DFT results

monoclinic GaSnBrCl2 in P21/m, No. 11 was studied in r²SCAN+rVV10, where its theoretical band gap E_g equals 3.0 eV.
monoclinic AuAg2Sn4 in C2/m, No. 12 (-3% biaxial strain parallel to (001)) was studied in DFT (PBEsol), where its theoretical band gap E_g equals 0.0 eV.